[SevenNet-l3i5 (machine-learned potential)] NbTa2N3 [R32]: volume of the unit cell (hexagonal axes) = 198.1 Å³, number of formula units Z = 3
[r2SCAN meta-GGA] SrSbO2Cl [Cmcm]: volume of the unit cell (Z = 4) = 376.4 Å³, volume per atom = 18.82 Å³